Computed values

* Ba2 Bi1 O2 P1 Te3 in No. 8: MACE-MPA-0 (machine-learned potential) cell volume per atom 31.3 Å³/atom